First-principles data

* Cu4ErBa2O8 [Cmmm, No. 65], (001) facet, Ba2ErO2-terminated, with Cu4O6 beneath: r2SCAN meta-GGA work function 1.54 eV
* Ga2CoFe4 [R-3m, No. 166], (01-18) facet: r2SCAN meta-GGA work function 4.23 eV